DFT results

Crystal & Space group & System & Method & Remark & Result \\
\hline
Mn$_{3}$Co & #139 & - & r2SCAN meta-GGA & - & σ$_{abs}$/V for a small spherical nanoparticle in water at λ = 400–700 nm 10 μm²/μm³; σ$_{abs}$/V for a small spherical nanoparticle in water at λ = 700–1350 nm 4.2 μm²/μm³ \\
MnP-type RhSb & - & - & r2SCAN meta-GGA & - & E$_{f}$ -0.5 eV atom⁻¹ \\
CaBeI$_{4}$ & #14 & - & r2SCAN+rVV10 & - & volume per atom 37 Å³/atom \\
Cr$_{4}$SbSe$_{8}$ & #166 & - & r2SCAN meta-GGA & - & volume per atom 23 Å³/atom \\
U$_{3}$Ga$_{5}$ & #65 & Ge at the Ga position (site 2 of 3), 5% Ge & HSE06 hybrid DFT & - & density of states N(E) averaged over approximately E$_{F}$ ± 0.4 eV 0.785 states/eV per atom \\
SrBi$_{2}$O$_{6}$ & #162 & - & GGA-PBEsol & without LO-TO splitting & maximum zone-center phonon frequency (no LO-TO splitting) 559 cm⁻¹ \\
V$_{2}$MoSi$_{6}$ & #21 & - & r2SCAN meta-GGA & - & EFG V$_{zz}$ (V) -2.56 ×10²¹ V/m²; asymmetry parameter of the electric field gradient at V 0.21; size of the V NMR quadrupolar coupling C$_{Q}$ 3.22 MHz; highest V NQR frequency 0.687 MHz; EFG V$_{zz}$ (Mo) -3.94 ×10²¹ V/m²; asymmetry parameter of the electric field gradient at Mo 0.10 \\
Ag2BeSnS4 & I-42m & - & HSE06 hybrid DFT & - & hole Fermi surface complexity factor (HSE06) 2.5; smallest principal hole effective mass (HSE06) 0.75 m₀; m$_{h}$* in the heaviest direction (HSE06) 1.02 m₀; minimum same-k energy spacing between the topmost valence band and the next near the valence band maximum in HSE06 0.01 eV; assured p-type complexity factor at the HSE06 level 2.5; assured DOS mass m$_{d}$* for holes from HSE06 1.64 m₀ \\